First-principles data

Q: What does r2SCAN meta-GGA give for trigonal ReMnRa₂O₆ in No. 164?
A: The total spin moment is 0.00 μB/formula unit.

Q: What does r2SCAN meta-GGA give for cubic GaLuTe₂ in No. 227?
A: The net moment is 0.00 μB/formula unit.

Q: What does r2SCAN meta-GGA give for cubic WSi in No. 221?
A: The total magnetic moment per formula unit is 0.00 μB.

Task: estimate the r2SCAN meta-GGA result for orthorhombic InMg₂SbN₄ in No. 31.
Answer: total spin moment per formula unit 0.00 μB

Q: What does HSE06 hybrid DFT give for orthorhombic AlPt₄Fe₃ in No. 47?
A: The magnetic moment per formula unit is 10.74 μB.

Task: estimate the r2SCAN meta-GGA result for tetragonal AuNi₆Rh in No. 123 (remark: another spin order may be lower).
Answer: total magnetic moment per formula unit 5.53 μB

Q: What does r2SCAN+U give for orthorhombic Cr₂O₃ in No. 61?
A: The net magnetic moment is 0.00 μB/formula unit.

Q: What does r2SCAN+rVV10 give for La4SnI5 in C2/m?
A: The total spin moment per formula unit is 0.00 μB.

Q: What does r2SCAN meta-GGA give for tetragonal Zn₂Pt₉Co in No. 123?
A: The magnetic moment is 0.00 μB per formula unit.

Q: What does r2SCAN+rVV10 give for trigonal Cd₂Ba₃Li₂S₆ in No. 164?
A: The net magnetic moment is 0.00 μB per formula unit.

Task: estimate the vdW-DF2 result for K2NiF4-type CoLa₂O₄ (remark: other calculations of this phase find no net moment).
Answer: net moment per formula unit 1.63 μB

Q: What does r2SCAN meta-GGA give for tetragonal Al₄CuSb₃Te₂ in No. 119?
A: The total magnetic moment per formula unit is 0.00 μB.

Q: What does r2SCAN+D3(BJ) give for tetragonal FeCd₂O₃Cl in No. 129 (remark: another spin order may be lower)?
A: The net moment per formula unit is 4.75 μB.

Q: What does r2SCAN meta-GGA give for rhombohedral CaK₂P₂O₆ in No. 166?
A: The magnetic moment per formula unit is 0.00 μB.

Task: estimate the r2SCAN meta-GGA result for rhombohedral IrBO₃ in No. 167.
Answer: total spin moment 0.00 μB per formula unit

Q: What does PBEsol+SOC give for SrMnSb2 in P4/nmm?
A: The total magnetic moment per formula unit is 0.00 μB.